Computed values

TaNa$_2$SbO$_6$ (R-3); SevenNet-0 (machine-learned potential); unit cell volume (hexagonal axes): 361.1 Å³; number of formula units Z: 3
Ti$_4$Zn$_2$N$_3$ (P-3m1); DFT (r2SCAN); unit cell volume (Z = 1): 104.9 Å³
Al$_3$PtCo$_2$ (Cmmm); hybrid DFT (HSE06); unit cell volume (Z = 2): 147.3 Å³
In$_2$TeS$_2$ (Cc); r2SCAN+rVV10; unit cell volume (Z = 4): 586.4 Å³
Sr$_5$Sb$_2$O$_2$ (Ima2); r2SCAN0; unit cell volume: 1056 Å³; number of formula units Z: 4
In$_2$NiSb$_3$ (P2); r2SCAN+rVV10; unit cell volume: 2066 Å³; number of formula units Z: 12; volume per atom: 28.69 Å³
CNS2F5 (P-1); r2SCAN+D4; unit cell volume: 268.9 Å³; number of atoms in the cell: 18
YLuLa$_2$O$_6$ (Pm); DFT (PBEsol); unit cell volume (Z = 1): 143.7 Å³; volume per atom: 14.37 Å³
InCo$_2$P$_2$ (I4/mmm); DFT (PBEsol); unit cell volume (10 atoms): 161.8 Å³
MgBa$_2$As$_2$ (Cmc2$_1$); DFT (PBEsol); unit cell volume: 631.5 Å³; number of formula units Z: 4
CdAg$_4$La$_5$ (P4/mmm); PET-OMAD-S (machine-learned potential); unit cell volume: 271.3 Å³; number of atoms in the cell: 10
La$_3$SrSbSe$_4$ (Pnma); DFT (r2SCAN); unit cell volume (36 atoms): 1171 Å³